Simulation summary

At the r²SCAN level, CuAl3 (C2/m) shows a unit cell volume (8 atoms) of 117.5 Å³.